DFT results

Calculations on CuAu3Re (space group C2/c, monoclinic) (using the MnAu3Cu cell parameters) with DFT-PBEsol yield a nearest-neighbor distance averaged over all atoms of 2.697 Å and an avg. NN distance at the Re site (12 neighbors) of 2.777 Å.